Calculated properties

Compound  Symmetry  Method  Result  experiment
Zn2GeS4  I-42m  r²SCAN  ω_max 412 cm-1; highest longitudinal-optic mode frequency at the Brillouin zone centre 412 cm-1; arithmetic mean of the phonon frequencies 224 cm-1; Debye temp. (from avg. phonon frequency) 431 K; largest phonon band gap 23 cm-1; ZPE 41.7 meV per atom  -
Sn2MoF8  No. 2  r2SCAN+U+rVV10  ω_max 642 cm-1; highest longitudinal-optic mode frequency at the Brillouin zone centre 642 cm-1; arithmetic mean of the phonon frequencies 240 cm-1; Debye temp. (from avg. phonon frequency) 460 K; largest phonon band gap 82 cm-1; ZPE 44.6 meV per atom  -
Ba2ZnSi2O7  No. 15  r²SCAN  ω_max 1051 cm-1; highest longitudinal-optic mode frequency at the Brillouin zone centre 1051 cm-1; arithmetic mean of the phonon frequencies 402 cm-1; Debye temp. (from avg. phonon frequency) 772 K; largest phonon band gap 165 cm-1; ZPE 74.8 meV per atom  -
HfBe5  No. 191  r²SCAN  ω_max 750 cm-1; arithmetic mean of the phonon frequencies 452 cm-1; Debye temp. (from avg. phonon frequency) 868 K; largest phonon band gap 92 cm-1; ZPE 84.1 meV per atom; specific heat capacity at constant volume cV (T = 298 K) 0.448 kJ/(kg K)  -
10H-silicon carbide  No. 156  r²SCAN  ω_max 978 cm-1; highest longitudinal-optic mode frequency at the Brillouin zone centre 978 cm-1; arithmetic mean of the phonon frequencies 602 cm-1; Debye temp. (from avg. phonon frequency) 1156 K; largest phonon band gap 111 cm-1; ZPE 112.0 meV per atom  SiC (phase not stated): Debye temperature 1200 K (298 K); SiC (zincblende, F-43m): zone-centre LO phonon 962 cm⁻¹ (298 K)
YAsO3  R3m  r²SCAN  ω_max 776 cm-1; highest longitudinal-optic mode frequency at the Brillouin zone centre 750 cm-1; arithmetic mean of the phonon frequencies 333 cm-1; Debye temp. (from avg. phonon frequency) 639 K; largest phonon band gap 70 cm-1; ZPE 61.9 meV per atom  -
melilite-type K2CoV2O7  -  r2SCAN+U  ω_max 983 cm-1; highest longitudinal-optic mode frequency at the Brillouin zone centre 981 cm-1; arithmetic mean of the phonon frequencies 352 cm-1; Debye temp. (from avg. phonon frequency) 676 K; largest phonon band gap 222 cm-1; ZPE 65.5 meV per atom  -
MgS (magnesium sulphide)  No. 160  r²SCAN  ω_max 435 cm-1; highest longitudinal-optic mode frequency at the Brillouin zone centre 435 cm-1; arithmetic mean of the phonon frequencies 248 cm-1; Debye temp. (from avg. phonon frequency) 476 K; largest phonon band gap 15 cm-1; ZPE 46.2 meV per atom  MgS (NaCl type, Fm-3m): zone-centre LO phonon 430 cm⁻¹
CoGe2 (cobalt digermanide)  No. 140  r²SCAN  ω_max 323 cm-1; arithmetic mean of the phonon frequencies 166 cm-1; Debye temp. (from avg. phonon frequency) 319 K; largest phonon band gap 0 cm-1; ZPE 30.9 meV per atom; specific heat capacity at constant volume cV (T = 298 K) 0.346 kJ/(kg K)  -
Ca3TeS2  No. 164  r2SCAN+rVV10  ω_max 321 cm-1; highest longitudinal-optic mode frequency at the Brillouin zone centre 321 cm-1; arithmetic mean of the phonon frequencies 175 cm-1; Debye temp. (from avg. phonon frequency) 335 K; largest phonon band gap 0 cm-1; ZPE 32.5 meV per atom  -
Ba2FeTaO6 (barium iron tantalate)  No. 225  r2SCAN+U  ω_max 792 cm-1; arithmetic mean of the phonon frequencies 299 cm-1; Debye temp. (from avg. phonon frequency) 574 K; largest phonon band gap 107 cm-1; ZPE 55.6 meV per atom; specific heat capacity at constant volume cV (T = 298 K) 0.337 kJ/(kg K)  -
AuSb2F12  No. 2  r2SCAN+rVV10  ω_max 717 cm-1; highest longitudinal-optic mode frequency at the Brillouin zone centre 717 cm-1; arithmetic mean of the phonon frequencies 295 cm-1; Debye temp. (from avg. phonon frequency) 566 K; largest phonon band gap 64 cm-1; ZPE 54.9 meV per atom  -
Na2PbO2  Pbcn  r²SCAN  ω_max 536 cm-1; arithmetic mean of the phonon frequencies 236 cm-1; Debye temp. (from avg. phonon frequency) 453 K; largest phonon band gap 24 cm-1; ZPE 43.9 meV per atom; specific heat capacity at constant volume cV (T = 298 K) 0.383 kJ/(kg K)  -
Ca3AlSb3  Pnma  r2SCAN+rVV10  ω_max 308 cm-1; arithmetic mean of the phonon frequencies 147 cm-1; Debye temp. (from avg. phonon frequency) 282 K; largest phonon band gap 31 cm-1; ZPE 27.3 meV per atom; specific heat capacity at constant volume cV (T = 298 K) 0.324 kJ/(kg K)  -